When ZnIBr (space group No. 46) is calculated with r2SCAN+rVV10, the abs(C_Q) for I is 654 MHz, the highest I NQR frequency is 195 MHz, the main component V_zz of the EFG tensor at Br is -25.5 ×10²¹ V/m², the EFG asymmetry (Br) is 0.03, the abs(C_Q) for Br is 191 MHz and the highest Br NQR frequency is 95.4 MHz.
We ran r2SCAN on SrRh6GeAs3 (space group No. 187) and found that its abs(C_Q) for Ge is 4.97 MHz, its highest Ge NQR frequency is 0.828 MHz, its main component V_zz of the EFG tensor at As is 4.88 ×10²¹ V/m², its EFG asymmetry (As) is 0.84, its abs(C_Q) for As is 36.7 MHz and its highest As NQR frequency is 20.4 MHz.
When Ho2BiO2 (space group I4/mmm) is calculated with r2SCAN, the abs(C_Q) for O is 0.647 MHz and the highest O NQR frequency is 0.194 MHz.
We ran r2SCAN on SrPdBN (space group P4/nmm) and found that its abs(C_Q) for B is 2.74 MHz, its highest B NQR frequency is 1.37 MHz, its main component V_zz of the EFG tensor at N is -3.55 ×10²¹ V/m², its EFG asymmetry (N) is 0.00, its abs(C_Q) for N is 1.75 MHz and its highest N NQR frequency is 1.32 MHz.
We ran r2SCAN+rVV10 on NaTlTcCl6 (space group No. 163) and found that its abs(C_Q) for Cl is 30.4 MHz and its highest Cl NQR frequency is 15.3 MHz.
When Sr2PdAl3 (space group No. 194) is calculated with r2SCAN, the abs(C_Q) for Pd is 24.4 MHz, the highest Pd NQR frequency is 7.31 MHz, the main component V_zz of the EFG tensor at Al is -1.23 ×10²¹ V/m², the EFG asymmetry (Al) is 0.45, the abs(C_Q) for Al is 4.36 MHz and the highest Al NQR frequency is 1.26 MHz.
When BiNiAtO6 (space group No. 163) is calculated with r2SCAN+U, the abs(C_Q) for Ni is 1.07 MHz, the highest Ni NQR frequency is 0.534 MHz, the main component V_zz of the EFG tensor at At is 5.23 ×10²¹ V/m², the EFG asymmetry (At) is 0.00, the main component V_zz of the EFG tensor at O is 13.7 ×10²¹ V/m² and the EFG asymmetry (O) is 0.63.
When La3NiInS7 (space group No. 173) is calculated with r2SCAN, the abs(C_Q) for Ni is 4.36 MHz, the highest Ni NQR frequency is 2.18 MHz, the main component V_zz of the EFG tensor at In is -2.33 ×10²¹ V/m², the EFG asymmetry (In) is 0.00, the abs(C_Q) for In is 43.5 MHz and the highest In NQR frequency is 7.25 MHz.
When BaPtAl (space group No. 62) is calculated with r2SCAN, the abs(C_Q) for Al is 9.38 MHz and the highest Al NQR frequency is 2.81 MHz.
We ran r2SCAN on LiEuAsS3 (space group No. 14) and found that its abs(C_Q) for Eu is 61.9 MHz, its highest Eu NQR frequency is 18.3 MHz, its main component V_zz of the EFG tensor at As is -18.4 ×10²¹ V/m², its EFG asymmetry (As) is 0.25, its abs(C_Q) for As is 138 MHz and its highest As NQR frequency is 69.9 MHz.
When Ba2Pd7ZnP3 (space group No. 119) is calculated with r2SCAN, the abs(C_Q) for Zn is 0.493 MHz and the highest Zn NQR frequency is 0.148 MHz.
We ran r2SCAN+rVV10 on Na2LaScTe4 (space group P2/m) and found that its abs(C_Q) for Sc is 2.49 MHz and its highest Sc NQR frequency is 0.486 MHz.
When RaSiAs2 (space group No. 122) is calculated with r2SCAN+rVV10, the abs(C_Q) for As is 116 MHz and the highest As NQR frequency is 63.4 MHz.
When La5GeBi2 (space group No. 62) is calculated with r2SCAN+rVV10, the abs(C_Q) for Bi is 103 MHz and the highest Bi NQR frequency is 16.7 MHz.
We ran r2SCAN+rVV10 on CsSmS2 (space group No. 166) and found that its abs(C_Q) for S is 0.152 MHz and its highest S NQR frequency is 0.076 MHz.
We ran r2SCAN+rVV10 on C2H10F7N2Ta (space group C2/c) and found that its abs(C_Q) for Ta is 607 MHz, its highest Ta NQR frequency is 127 MHz, its main component V_zz of the EFG tensor at C is 3.59 ×10²¹ V/m² and its EFG asymmetry (C) is 0.37.
We ran r2SCAN+U on Mn6VO12 (space group R-3) and found that its abs(C_Q) for V is 0.783 MHz and its highest V NQR frequency is 0.168 MHz.
We ran r2SCAN+rVV10 on Cs2NiWS4 (space group No. 70) and found that its abs(C_Q) for Ni is 10.0 MHz, its highest Ni NQR frequency is 5.05 MHz, its main component V_zz of the EFG tensor at W is -30.0 ×10²¹ V/m², its EFG asymmetry (W) is 0.20, its main component V_zz of the EFG tensor at S is -2.95 ×10²¹ V/m² and its EFG asymmetry (S) is 0.49.
When CaFeRuAs2 (space group I-4m2) is calculated with r2SCAN, the abs(C_Q) for As is 22.6 MHz and the highest As NQR frequency is 12.7 MHz.
When MgRh2PdB (space group No. 123) is calculated with r2SCAN, the abs(C_Q) for B is 0.380 MHz and the highest B NQR frequency is 0.190 MHz.
We ran r2SCAN+U+rVV10 on Cs2VI5Cl (space group No. 8) and found that its abs(C_Q) for V is 6.36 MHz, its highest V NQR frequency is 1.30 MHz, its main component V_zz of the EFG tensor at Cl is 8.22 ×10²¹ V/m², its EFG asymmetry (Cl) is 0.16, its abs(C_Q) for Cl is 16.2 MHz and its highest Cl NQR frequency is 8.15 MHz.
When BiAlO3 (space group No. 99) is calculated with r2SCAN, the abs(C_Q) for Al is 0.170 MHz and the highest Al NQR frequency is 0.051 MHz.
We ran r2SCAN on SrP6N12H4 (space group No. 42) and found that its abs(C_Q) for H is 0.233 MHz and its highest H NQR frequency is 0.185 MHz.
When CH7ClCuN2O6 (space group No. 62) is calculated with r2SCAN+U+rVV10, the abs(C_Q) for Cl is 0.866 MHz and the highest Cl NQR frequency is 0.495 MHz.
When Ca2HfRh4As3 (space group No. 115) is calculated with r2SCAN, the abs(C_Q) for Hf is 352 MHz and the highest Hf NQR frequency is 75.5 MHz.
We ran r2SCAN on SrNi2Sn2 (space group No. 12) and found that its abs(C_Q) for Ni is 6.79 MHz, its highest Ni NQR frequency is 3.68 MHz, its main component V_zz of the EFG tensor at Sn is 18.2 ×10²¹ V/m² and its EFG asymmetry (Sn) is 0.04.
When SrGaSbO (space group No. 186) is calculated with r2SCAN, the abs(C_Q) for Ga is 16.7 MHz, the highest Ga NQR frequency is 8.36 MHz, the main component V_zz of the EFG tensor at Sb is -13.4 ×10²¹ V/m², the EFG asymmetry (Sb) is 0.00, the abs(C_Q) for Sb is 176 MHz and the highest Sb NQR frequency is 52.9 MHz.
We ran r2SCAN+rVV10 on Cs2ZnCrS4 (space group No. 70) and found that its abs(C_Q) for Zn is 7.50 MHz, its highest Zn NQR frequency is 2.23 MHz, its main component V_zz of the EFG tensor at Cr is 0.26 ×10²¹ V/m², its EFG asymmetry (Cr) is 0.02, its abs(C_Q) for Cr is 0.929 MHz and its highest Cr NQR frequency is 0.464 MHz.
When Zn2InF8 (space group No. 2) is calculated with r2SCAN+rVV10, the abs(C_Q) for In is 111 MHz and the highest In NQR frequency is 17.1 MHz.
We ran r2SCAN on BaNiRuP2 (space group No. 119) and found that its abs(C_Q) for Ni is 0.789 MHz, its highest Ni NQR frequency is 0.394 MHz, its main component V_zz of the EFG tensor at Ru is -0.73 ×10²¹ V/m², its EFG asymmetry (Ru) is 0.00, its abs(C_Q) for Ru is 8.08 MHz and its highest Ru NQR frequency is 2.42 MHz.
We ran r2SCAN+rVV10 on LiSrIn2Cl5 (space group No. 36) and found that its abs(C_Q) for Sr is 26.5 MHz and its highest Sr NQR frequency is 4.37 MHz.
When KPuVO5 (space group C2/c) is calculated with r2SCAN+U, the abs(C_Q) for V is 1.29 MHz and the highest V NQR frequency is 0.266 MHz.